InGa2Al2Sb5 [Cm] / r2SCAN / lowest optical phonon frequency at Γ (imaginary shown as negative): 43.66 cm-1